Computed values

At the r²SCAN+rVV10 level, Cl6PdRbSc (No. 149) shows a m*_DOS (electrons) of 7.5 m₀, an effective density of states in the conduction band at room temperature of 5.1e+20 per cm³, a CB1–CB2 separation within the CBM spin channel of 0.00 eV, an absolute energy difference between the majority- and minority-spin conduction band edges of 1.72 eV, an effective hole mass of 12 m₀ and a valence band DOS mass of 10 m₀.
According to DFT (r2SCAN), EuO8Rb3V2 (No. 164) has a m*_DOS (electrons) of 6.8 m₀, an effective density of states in the conduction band at room temperature of 4.4e+20 per cm³, a CB1–CB2 separation within the CBM spin channel of 2.79 eV, an absolute energy difference between the majority- and minority-spin conduction band edges of 2.90 eV, an effective hole mass of 11 m₀ and a valence band DOS mass of 11 m₀.
At the DFT (r2SCAN) level, GaIrO6Sr2 (No. 14) shows a m*_DOS (electrons) of 2.4 m₀, an effective density of states in the conduction band at room temperature of 9.2e+19 per cm³, a CB1–CB2 separation within the CBM spin channel of 0.01 eV, an effective hole mass of 5.2 m₀, a valence band DOS mass of 5.7 m₀ and a hole effective density of states (Nv) at room temperature of 3.4e+20 per cm³.
At the r²SCAN+rVV10 level, Cl5K2OTc (No. 62) shows a m*_DOS (electrons) of 8.0 m₀, an effective density of states in the conduction band at room temperature of 5.7e+20 per cm³, an energy difference between the first and second conduction bands of 0.00 eV, an effective hole mass of 8.7 m₀, a valence band DOS mass of 9.7 m₀ and a hole effective density of states (Nv) at room temperature of 7.6e+20 per cm³.
At the r²SCAN+rVV10 level, KLi2PaBr8 (C2/m) shows a m*_DOS (electrons) of 28 m₀, an effective density of states in the conduction band at room temperature of 3.8e+21 per cm³, an energy difference between the first and second conduction bands of 0.17 eV, an effective hole mass of 3.6 m₀, a valence band DOS mass of 5.0 m₀ and a hole effective density of states (Nv) at room temperature of 2.8e+20 per cm³.
According to r²SCAN+rVV10, GaLi2Se4Tl (No. 82) has a m*_DOS (electrons) of 0.28 m₀, an effective density of states in the conduction band at room temperature of 3.8e+18 per cm³, an energy difference between the first and second conduction bands of 1.81 eV, an effective hole mass of 0.99 m₀, a valence band DOS mass of 2.0 m₀ and a hole effective density of states (Nv) at room temperature of 7.3e+19 per cm³.
According to r²SCAN+rVV10, Br8EuGa2 (No. 12) has a m*_DOS (electrons) of 0.28 m₀, an effective density of states in the conduction band at room temperature of 3.8e+18 per cm³, a CB1–CB2 separation within the CBM spin channel of 0.68 eV, an absolute energy difference between the majority- and minority-spin conduction band edges of 0.10 eV, a valence band DOS mass of 34 m₀ and a hole effective density of states (Nv) at room temperature of 5e+21 per cm³.
According to r²SCAN+U, CaMn2F10 (C2) has a m*_DOS (electrons) of 7.3 m₀, an effective density of states in the conduction band at room temperature of 5e+20 per cm³, a CB1–CB2 separation within the CBM spin channel of 1.50 eV, an effective hole mass of 28 m₀, a valence band DOS mass of 19 m₀ and a hole effective density of states (Nv) at room temperature of 2e+21 per cm³.